Simulation summary

We ran r2SCAN meta-GGA on Ag4Au2Bi3 in C2/m and found that its bare plasma frequency ωpl is 4.80 eV, its root-mean-square Fermi velocity is 7.24 ×10⁵ m/s, its interconnect figure of merit ρλ is 16.6 ×10⁻¹⁶ Ω m², its minimum plasma energy ħω_p is 4.25 eV, its maximum plasma frequency is 5.28 eV and its best-axis ρλ is 13.9 ×10⁻¹⁶ Ω m². We ran r2SCAN meta-GGA on SrIn3Al in I4mm and found that its partial DOS of Sr 4d states at EF per eV and Sr atom is 0.14, its partial DOS of In 5s states at EF per eV and In atom is 0.043, its partial DOS of In 5p states at EF per eV and In atom is 0.14 and its partial DOS of Al 3p states at EF per eV and Al atom is 0.18. We ran r2SCAN+rVV10 on Ag2Al2Te3Se in C2 and found that its max. phonon frequency is 356 cm-1, its maximum ωLO(Γ) is 354 cm-1, its first moment of the normalized phonon density of states is 151 cm-1, its Debye temperature θD from the average phonon frequency is 289 K, its width of the largest phonon bandgap is 121 cm-1 and its energy of zero-point lattice vibrations is 28.0 meV/atom. When Er on Ag's site in Ag3AuSeS in I213 (site 12b at 0.86 0 0.25) is calculated with r2SCAN with HSE06 band edges (remark: further charges may be stable; 4f levels left out), the double donor level (2+/+) above Ev is 0.98 eV, the double donor level (2+/+) below Ec is 0.03 eV, the donor level (+/0) above Ev is 1.00 eV and the donor level (+/0) below Ec is 0.01 eV.